First-principles data

1. MgSiCSe (R3m, #160): MACE-MPA-0 (machine-learned potential) unit cell volume (hexagonal axes, Z = 3) 225.8 Å³
2. Mg3Ir2In2 (R-3m): r2SCAN unit cell volume (hexagonal axes) 392.9 Å³, number of formula units Z 3
3. ordered Sn0.25Ge0.75O (P1, #1): rVV10 unit cell volume (8 atoms) 140.3 Å³
4. C16H11IO (P1): HSE06+D3 unit cell volume 326.0 Å³, number of formula units Z 1